defect chalcopyrite CdIn2Te4 (space group I-4, tetragonal); r2SCAN+rVV10; unit cell volume (Z = 2): 493.8 Å³
Mo2ReS8Ta (space group Pmm2, orthorhombic); PBE+D3(BJ); unit cell volume (Z = 1): 209.8 Å³; volume per atom: 17.49 Å³
BiZr2 (space group I4/mmm, tetragonal); DFT (r2SCAN); cell volume V: 286.2 Å³; number of formula units Z: 4
O6Pb2SnTi (space group P4mm, tetragonal); DFT-PBEsol; volume of the unit cell: 131.7 Å³; number of atoms in the cell: 10
As3BaZnZr (space group P21/m, monoclinic); r2SCAN+rVV10; unit cell volume: 300.7 Å³; number of formula units Z: 2
MgIrAs2Se6 (space group P21); r2SCAN+rVV10; volume of the conventional unit cell (Z = 8): 1721 Å³; volume per atom: 21.51 Å³
Ag2SiTe4Zn (space group I-4, tetragonal); PET-OMat-S (machine-learned potential); volume of the conventional unit cell (Z = 2): 491.6 Å³
rocksalt HNi; revPBE; conventional cell volume (8 atoms): 52.94 Å³; volume per atom: 6.617 Å³
AlCaGaSe4 (space group P4/nbm, tetragonal); DFT (r2SCAN); unit cell volume (Z = 2): 353.6 Å³
As3BO6 (space group P21, monoclinic); DFT (r2SCAN); unit-cell volume (Z = 2): 314.0 Å³
AgAlCd2Se4 (space group Pmm2, orthorhombic); DFT-PBEsol (remark: doubtful: it relaxed to a cell whose proportions differ from the given one's by over 8%); unit cell volume: 211.0 Å³; number of atoms in the cell: 8; volume per atom: 26.37 Å³
PbSb2O6-type SrSb2O6 (space group P-31m); r2SCANh; volume of the unit cell (Z = 1): 129.8 Å³
Ba4O12PbSnZr2 (space group I4/mmm, tetragonal); DFT (r2SCAN); unit-cell volume: 594.9 Å³; number of atoms in the cell: 40
Cd3MgS2Se2 (space group R3m, rhombohedral); AM05; cell volume V (hexagonal axes): 628.6 Å³; number of formula units Z: 3
MgPdRhZn (space group F-43m, cubic); PET-OMAD-S (machine-learned potential); volume of the conventional unit cell (16 atoms): 224.6 Å³
GeRu2Zr (space group Fm-3m, cubic); r2SCAN+rVV10; volume of the unit cell (16 atoms): 241.4 Å³